{"compound": "Bi4Pd6O19", "space_group": "I23", "method": "r²SCAN", "Im ε_inter at ħω = 0.5 eV": 6.4, "Im ε_inter at ħω = 0.75 eV": 5.9, "Im ε_inter at ħω = 1 eV": 5.6, "Im ε_inter at ħω = 1.25 eV": 2.7, "Im ε_inter at ħω = 1.5 eV": 1.6, "Im ε_inter at ħω = 2 eV": 4.8}
{"compound": "Ba4BiOTe", "space_group": "Cmcm", "method": "r²SCAN+rVV10", "Im ε_inter at ħω = 3 eV": 6.1, "Im ε_inter at ħω = 5 eV": 6.0}
{"compound": "Pd5AuP", "space_group": "P4/mmm", "method": "r²SCAN", "Im ε_inter at ħω = 0.5 eV": 36, "Im ε_inter at ħω = 0.75 eV": 63, "Im ε_inter at ħω = 1 eV": 64, "Im ε_inter at ħω = 1.25 eV": 32, "Im ε_inter at ħω = 1.5 eV": 22, "Im ε_inter at ħω = 2 eV": 17}
{"compound": "Ag2Au3Sn", "space_group": "Cmmm", "method": "r²SCAN", "Im ε_inter at ħω = 0.5 eV": 103, "Im ε_inter at ħω = 0.75 eV": 62, "Im ε_inter at ħω = 1 eV": 39, "Im ε_inter at ħω = 1.25 eV": 22, "Im ε_inter at ħω = 1.5 eV": 17, "Im ε_inter at ħω = 2 eV": 14}
{"compound": "Hf4RhIn", "space_group": "P4/mmm", "method": "r²SCAN", "Im ε_inter at ħω = 0.5 eV": 37, "Im ε_inter at ħω = 0.75 eV": 30, "Im ε_inter at ħω = 1 eV": 23, "Im ε_inter at ħω = 1.25 eV": 24, "Im ε_inter at ħω = 1.5 eV": 22, "Im ε_inter at ħω = 2 eV": 27}
{"compound": "Mg4TaPd5", "space_group": "P4/mmm", "method": "r²SCAN", "Im ε_inter at ħω = 3 eV": 8.0, "Im ε_inter at ħω = 5 eV": 6.1}
{"compound": "IrCuZn2", "space_group": "P4/mmm", "method": "r²SCAN", "Im ε_inter at ħω = 0.5 eV": 52, "Im ε_inter at ħω = 0.75 eV": 45, "Im ε_inter at ħω = 1 eV": 36, "Im ε_inter at ħω = 1.25 eV": 21, "Im ε_inter at ħω = 1.5 eV": 15, "Im ε_inter at ħω = 2 eV": 13}
{"compound": "LuCuAs2", "space_group": "P4/nmm", "method": "r²SCAN", "Im ε_inter at ħω = 3 eV": 13, "Im ε_inter at ħω = 5 eV": 8.3}
{"compound": "ScHfNb", "space_group": "P4/nmm", "method": "r²SCAN", "Im ε_inter at ħω = 0.5 eV": 83, "Im ε_inter at ħω = 0.75 eV": 69, "Im ε_inter at ħω = 1 eV": 47, "Im ε_inter at ħω = 1.25 eV": 32, "Im ε_inter at ħω = 1.5 eV": 22, "Im ε_inter at ħω = 2 eV": 14}
{"compound": "Pd6Ga2Al", "space_group": "P4_2/mnm", "method": "r²SCAN", "Im ε_inter at ħω = 0.5 eV": 77, "Im ε_inter at ħω = 0.75 eV": 70, "Im ε_inter at ħω = 1 eV": 34, "Im ε_inter at ħω = 1.25 eV": 19, "Im ε_inter at ħω = 1.5 eV": 15, "Im ε_inter at ħω = 2 eV": 12}
{"compound": "Pa2ZnSi3", "space_group": "P-6m2", "method": "r²SCAN", "Im ε_inter at ħω = 3 eV": 18, "Im ε_inter at ħω = 5 eV": 12}
{"compound": "TiVMoCo", "space_group": "P4mm", "method": "r²SCAN", "Im ε_inter at ħω = 3 eV": 25, "Im ε_inter at ħω = 5 eV": 13}
{"compound": "LaPdAl3", "space_group": "I-4m2", "method": "r²SCAN", "Im ε_inter at ħω = 0.5 eV": 53, "Im ε_inter at ħω = 0.75 eV": 41, "Im ε_inter at ħω = 1 eV": 21, "Im ε_inter at ħω = 1.25 eV": 18, "Im ε_inter at ħω = 1.5 eV": 17, "Im ε_inter at ħω = 2 eV": 17}
{"compound": "Sc8As3Te4Se", "space_group": "R-3m", "method": "r²SCAN", "Im ε_inter at ħω = 0.5 eV": 21, "Im ε_inter at ħω = 0.75 eV": 5.6, "Im ε_inter at ħω = 1 eV": 3.7, "Im ε_inter at ħω = 1.25 eV": 9.3, "Im ε_inter at ħω = 1.5 eV": 11, "Im ε_inter at ħω = 2 eV": 7.0}
{"compound": "Sc6RhBi2", "space_group": "P-62m", "method": "r²SCAN", "Im ε_inter at ħω = 3 eV": 15, "Im ε_inter at ħω = 5 eV": 8.5}
{"compound": "La3Cu4Zn7", "space_group": "C2/m", "method": "r²SCAN", "Im ε_inter at ħω = 0.5 eV": 95, "Im ε_inter at ħω = 0.75 eV": 70, "Im ε_inter at ħω = 1 eV": 49, "Im ε_inter at ħω = 1.25 eV": 34, "Im ε_inter at ħω = 1.5 eV": 28, "Im ε_inter at ħω = 2 eV": 19}
{"compound": "Ba4AgP", "space_group": "P4/mmm", "method": "r²SCAN", "Im ε_inter at ħω = 3 eV": 9.7, "Im ε_inter at ħω = 5 eV": 4.4}
{"compound": "Cu5ZnIn2", "space_group": "P4/mmm", "method": "r²SCAN", "Im ε_inter at ħω = 3 eV": 14, "Im ε_inter at ħω = 5 eV": 5.8}
{"compound": "Ti2Mn3Si", "space_group": "P6_3/mmc", "method": "r²SCAN", "Im ε_inter at ħω = 0.5 eV": 57, "Im ε_inter at ħω = 0.75 eV": 45, "Im ε_inter at ħω = 1 eV": 46, "Im ε_inter at ħω = 1.25 eV": 40, "Im ε_inter at ħω = 1.5 eV": 35, "Im ε_inter at ħω = 2 eV": 25}
{"compound": "Sc4MgRhIr2", "space_group": "R-3m", "method": "r²SCAN", "Im ε_inter at ħω = 3 eV": 8.9, "Im ε_inter at ħω = 5 eV": 12}
{"compound": "V6WMo5", "space_group": "Immm", "method": "r²SCAN", "Im ε_inter at ħω = 0.5 eV": 55, "Im ε_inter at ħω = 0.75 eV": 34, "Im ε_inter at ħω = 1 eV": 29, "Im ε_inter at ħω = 1.25 eV": 27, "Im ε_inter at ħω = 1.5 eV": 28, "Im ε_inter at ħω = 2 eV": 27}
{"compound": "HfNiRhGa", "space_group": "F-43m", "method": "r²SCAN", "Im ε_inter at ħω = 0.5 eV": 136, "Im ε_inter at ħω = 0.75 eV": 43, "Im ε_inter at ħω = 1 eV": 28, "Im ε_inter at ħω = 1.25 eV": 20, "Im ε_inter at ħω = 1.5 eV": 15, "Im ε_inter at ħω = 2 eV": 12}
{"compound": "Al", "space_group": "P-62m", "method": "r²SCAN", "Im ε_inter at ħω = 0.5 eV": 323, "Im ε_inter at ħω = 0.75 eV": 164, "Im ε_inter at ħω = 1 eV": 99, "Im ε_inter at ħω = 1.25 eV": 53, "Im ε_inter at ħω = 1.5 eV": 32, "Im ε_inter at ħω = 2 eV": 15}
{"compound": "La6Pt13Al4", "space_group": "Im-3m", "method": "r²SCAN", "Im ε_inter at ħω = 0.5 eV": 40, "Im ε_inter at ħω = 0.75 eV": 42, "Im ε_inter at ħω = 1 eV": 56, "Im ε_inter at ħω = 1.25 eV": 49, "Im ε_inter at ħω = 1.5 eV": 33, "Im ε_inter at ħω = 2 eV": 18}